r²SCAN+rVV10 run on film of cubic BaO (100) on SiO2 (001) [P41212] finished: minimum atom–atom distance between film and substrate = 1.59 Å
r²SCAN+rVV10 run on film of orthorhombic Cr3C2 (001) on orthorhombic Ag2O3 (010) finished: minimum atom–atom distance between film and substrate = 1.62 Å, interface dipole (ID) = -1.33 eV
r²SCAN+rVV10 run on I4/mcm Ta2Ni(110) on R-3m NaHF2(01-12) finished: minimum atom–atom distance between film and substrate = 2.15 Å, interface dipole (ID) = 2.01 eV
r²SCAN+rVV10 run on I4/mcm Hf2Ge(112) on P-3m1 PtS2(0001) finished: minimum atom–atom distance between film and substrate = 2.39 Å, interface dipole (ID) = -2.31 eV
r²SCAN+rVV10 run on film of face-centered cubic Al (100) on tetragonal BaAl2Te4 (100) finished: minimum atom–atom distance between film and substrate = 2.91 Å, interface dipole (ID) = 0.238 eV
r²SCAN+rVV10 run on film of cubic LuPd (110) on monoclinic SrGa4O7 (001) finished: minimum atom–atom distance between film and substrate = 2.12 Å
r²SCAN+rVV10 run on Pnma TiSi(001) on I41/a BaMoO4(101) finished: minimum atom–atom distance between film and substrate = 2.02 Å, interface dipole (ID) = 2.36 eV
r²SCAN+rVV10 run on film of monoclinic Nb2O5 (100) on trigonal SiO2 (10-10) finished: minimum atom–atom distance between film and substrate = 1.64 Å
r²SCAN+rVV10 run on film of L12 Ni3Si (110) on orthorhombic Al2TiO5 (010) finished: minimum atom–atom distance between film and substrate = 1.87 Å, interface dipole (ID) = -0.54 eV
r²SCAN+rVV10 run on film of tetragonal WSi2 (001) on hexagonal CdSe (11-20) finished: minimum atom–atom distance between film and substrate = 2.38 Å, interface dipole (ID) = -0.19 eV